DFT results

| Crystal | Symmetry | System | Functional | r2SCAN-based isotropic Migdal–Eliashberg critical temperature corrected for spin-orbit interaction where applicable [K] |
|---|---|---|---|---|
| Sc2ZrC4 | P4/mmm | spin-orbit: if heavy | isotropic Eliashberg theory in r²SCAN | 0.9 |